Calculated properties

Na₂SrSn₄ (C2/c) was studied in DFT-r2SCAN, where its imaginary dielectric function ε2 (interband only) at 0.5 eV equals 7.0, its imaginary dielectric function ε2 (interband only) at 0.75 eV equals 10, its imaginary dielectric function ε2 (interband only) at 1 eV equals 10, its imaginary dielectric function ε2 (interband only) at 1.25 eV equals 21, its imaginary dielectric function ε2 (interband only) at 1.5 eV equals 19 and its imaginary dielectric function ε2 (interband only) at 2 eV equals 19.
CsHg₂ (Imma) was studied in DFT-r2SCAN, where its imaginary dielectric function ε2 (interband only) at 0.5 eV equals 21, its imaginary dielectric function ε2 (interband only) at 0.75 eV equals 14, its imaginary dielectric function ε2 (interband only) at 1 eV equals 11, its imaginary dielectric function ε2 (interband only) at 1.25 eV equals 7.7, its imaginary dielectric function ε2 (interband only) at 1.5 eV equals 4.3 and its imaginary dielectric function ε2 (interband only) at 2 eV equals 3.3.